Calculated properties

| Crystal | Space group | System | Functional | Remark | Result |
|---|---|---|---|---|---|
| KInBr₄ | Pnna, no. 52 | - | r2SCAN+rVV10 | - | highest lattice vibrational frequency 252 1/cm; ωLO,max at Γ 252 1/cm; average phonon frequency 101 1/cm; Debye characteristic temperature from the first moment of the phonon spectrum 195 K; maximum phonon gap width Δω_max 57 1/cm; zero-point energy correction 18.9 meV per atom |
| R3̄m Ba₂NF(101̄4)/Pnma LaScO₃(001) interface | - | - | r2SCAN+rVV10 | - | interface separation energy 0.80 J/m²; d_min (film–substrate) 2.36 angstrom; potential step due to the interface dipole -1.35 eV |
| Sr₂RhIr₂ | Immm, no. 71 | - | DFT-r2SCAN | - | heat of formation -0.33 eV atom⁻¹ |
| Ba2SrCa | F-43m | (110) surface, 9.9 Å film | DFT-HSE06 | doubtful | density of states within about 0.2 eV of the Fermi energy 1.074 states/eV per atom |
| BaWO₄ | C2/c, no. 15 | substitutional cadmium impurity at the tungsten site (CdW), 1 in 4 | DFT-r2SCAN | - | net spin magnetisation per cell 4 Bohr magnetons; max. atomic spin moment ms 0.760 Bohr magnetons |
| Cu₇ZnSi₂ | I4/mmm, no. 139 | - | DFT-r2SCAN | - | bulk resistivity times mean free path along the axis where the product is largest 21.3 ×10⁻¹⁶ Ω m² |
| YZnGa₂ | P4/mmm, no. 123 | - | DFT-PBEsol | - | density of states within about 0.2 eV of the Fermi energy 0.292 states/eV per atom; mean carrier speed at the Fermi energy 8.399 10⁵ m/s; G_VRH 56.84 GPa; E_Hill 137.6 GPa; elastic tensor component C11 142.0 GPa; elastic tensor component C12 42.59 GPa |
| Rb₂CaThO₄ | P2/m, no. 10 | - | DFT-r2SCAN | - | static k value 13.2 |
| ScNiC | P42/mmc | - | DFT-r2SCAN | - | Vzz at the Sc nucleus -1.19 ×10²¹ V/m²; scandium electric field gradient (EFG) asymmetry parameter 0.00; magnitude of the Sc quadrupole coupling constant 6.34 MHz; highest Sc NQR frequency 1.36 MHz; Vzz at the Ni nucleus -5.04 ×10²¹ V/m²; nickel electric field gradient (EFG) asymmetry parameter 0.47 |
| PtO2 | R-3m | - | r2SCAN+rVV10 | - | energy separation between the two highest valence bands 1.17 eV |
| LaCr(PO₄)₂ | P3̄, no. 147 | - | r2SCAN+U and HSE06 | - | highest longitudinal-optic (LO) polar mode frequency 1169 1/cm |
| Li₆Pd₂O₇ | P1̄, no. 2 | - | DFT-HSE06 | - | calculated band gap Eg 2.44 eV |